According to PBEsol+U, KCuO (I4/mmm) has a cell volume of 458.8 Å³ and a number of atoms in the cell of 24.

According to PBEsol, Ca2CN2BrI (Cm) has a volume of the unit cell of 313.1 Å³, a number of atoms in the cell of 14 and a volume per atom of 22.36 Å³.

At the PET-OMAD-S (machine-learned potential) level, Mg3SnSe2Te2 (Pmmm) shows a conventional cell volume (8 atoms) of 196.6 Å³.

According to r2SCAN+rVV10, Bi2S2ICl (Pmm2) has a conventional cell volume of 188.1 Å³ and a number of atoms in the cell of 6.

At the PBE level, Li2O (Pn-3m) shows a volume of the unit cell (6 atoms) of 75.29 Å³ and a volume per atom of 12.55 Å³.

According to r2SCAN, BaMg2Cl6 (P-31m) has a volume of the conventional unit cell of 246.2 Å³, a number of atoms in the cell of 9 and a volume per atom of 27.35 Å³.

According to SevenNet-l3i5 (machine-learned potential), La2Pd2Sn (P4/mbm) has a cell volume V (Z = 2) of 249.5 Å³.

According to r2SCAN+rVV10, NbI2 (I4/mmm) has a conventional cell volume of 1499 Å³ and a number of atoms in the cell of 36.

According to vdW-DF3-opt1, GaAs has a unit cell volume of 180.6 Å³, a number of formula units Z of 4 and a volume per atom of 22.58 Å³.

At the PBEsol level, SnGe2S4O2 (P1) shows a cell volume of 192.2 Å³, a number of atoms in the cell of 9 and a volume per atom of 21.35 Å³.

According to r2SCAN+rVV10, Ba2SbI (R-3m) has a unit-cell volume (hexagonal axes, 12 atoms) of 542.2 Å³.

According to revPBE, Cs2ZnSn3Se8 (P212121) (remark: it relaxed far from the starting structure) has a volume of the unit cell (Z = 4) of 2335 Å³.